According to r2SCAN meta-GGA, TiRhAl2 (P4/mmm) has a lowest Γ-point phonon frequency excluding acoustic modes (imaginary reported as negative) of 151.1 1/cm.
At the DFT (PBEsol) level, cubic Li3Bi (Fm-3m) shows a lowest Γ-point phonon frequency excluding acoustic modes (imaginary reported as negative) of 167.9 1/cm, a κ_l,avg (300 K) of 2.466 W m⁻¹ K⁻¹ and a mean κ_lat of the monoisotopic crystal at T = 300 K of 2.473 W m⁻¹ K⁻¹.
According to DFT (PBEsol), MoZrN2 (P4/nmm) has a lowest Γ-point phonon frequency excluding acoustic modes (imaginary reported as negative) of -177.9 1/cm.
At the DFT (PBE) level, Mg3NF3 (Pm-3m) (-1.2% biaxial strain in the (111) plane) shows a lowest Γ-point phonon frequency excluding acoustic modes (imaginary reported as negative) of 177.2 1/cm.
According to PET-MAD-S 1.6 (machine-learned potential), Na3VSe4 (I-43m) has a lowest Γ-point phonon frequency excluding acoustic modes (imaginary reported as negative) of 75.71 1/cm.
According to DFT (PBE), GaAl2SbAs2 (I-4m2) has a lowest Γ-point phonon frequency excluding acoustic modes (imaginary reported as negative) of 72.41 1/cm.
At the DFT (PBEsol) level, Li2CaSiO4 (I-42m) shows a lowest Γ-point phonon frequency excluding acoustic modes (imaginary reported as negative) of 189.2 1/cm, a κ_l,avg (300 K) of 7.177 W m⁻¹ K⁻¹, a 300 K lattice thermal conductivity (LTC) transverse to the c axis of 8.072 W m⁻¹ K⁻¹, a phonon thermal conductivity along the c-axis at 300 K of 5.386 W m⁻¹ K⁻¹ and a mean κ_lat of the monoisotopic crystal at T = 300 K of 7.290 W m⁻¹ K⁻¹.
According to PET-MAD-S 1.6 (machine-learned potential), defect chalcopyrite HgIn2Se4 has a lowest Γ-point phonon frequency excluding acoustic modes (imaginary reported as negative) of 41.18 1/cm.